First-principles data

1. SrEuCl2F2 (space group #99): r²SCAN (remark: the magnetic order is undecided) largest atomic moment 6.77 μB, magnetisation 0.69 T, lead of parallel spins over the best other order 0.0 meV per magnetic atom